DFT results

Q: What does PET-OMat-S (machine-learned potential) give for Pt2B (Pnnm) (remark: without LO-TO splitting)?
A: The top zone-centre optical mode is 595 1/cm.

Q: What does r2SCAN+D3(BJ) give for KNa2PO3S (Cm)?
A: The mean high-frequency relative permittivity is 2.644 and the mean long-wavelength refractive index is 1.626.

Task: estimate the r2SCAN with HSE06's shift result for a-As0.22Se0.78 (remark: a learned potential made the glass; this method failed a lab check: Tauc gap, between like materials).
Answer: theoretical Tauc band gap 1.559 eV

Q: What does r2SCAN shifted to the HSE06 gap give for Li4Sn3O8 (R-3m)?
A: The optical absorption edge at 1 μm⁻¹ (direct transitions only) is 4.90 eV, the theoretical absorption onset energy minus bandgap is 0.47 eV, the optical absorption edge at 10 μm⁻¹ (direct transitions only) is 5.48 eV, the α_direct at λ = 589 nm is 0.00 per μm and the ideal solar cell efficiency for a 0.5 μm thick absorber with direct absorption only is 0.0 %.

Q: What does PET-OMat-S (machine-learned potential) give for CaZn3Ge (P4mm)?
A: The lowest zone-center optical phonon frequency (negative if imaginary) is 64.40 1/cm.

Task: estimate the DD-r2SCANH result for CdMg4S4Se (I-4m2).
Answer: theoretical Eg 4.6 eV

Q: What does DFT (r2SCAN) give for ScPt5 (Cmmm)?
A: The orbital-resolved DOS at EF for Sc 3d (eV⁻¹ per Sc atom) is 0.18 and the orbital-resolved DOS at EF for Pt 5d (eV⁻¹ per Pt atom) is 1.01.

Task: estimate the DFT (r2SCAN) result for CoSe5 (P2/m).
Answer: V/N 21 Å^3/atom

Q: What does r2SCAN+D3(BJ) give for NbW3Se7Te (P3m1)?
A: The a-axis length is 3.367 Å, the unit cell dimension c is 26.17 Å, the calculated density is 8.565 g cm⁻³ and the mean NN distance is 2.563 Å.

Task: estimate the DFT (r2SCAN) result for a-SiAlOxNy (Si:Al = 70:30, O:N = 70:30) (remark: a learned potential made the glass).
Answer: static dielectric constant ε0 6.36

Q: What does r2SCAN+rVV10 give for La4Sb2O (P2_1/m)?
A: The average Bader volume of La is 27.2 Å^3, the average Bader volume of Sb is 44.3 Å^3 and the average Bader volume of O is 13.9 Å^3.

Q: What does r2SCAN+U give for Mg2MnTaO6 (P1)?
A: The me* is 1.40 m₀.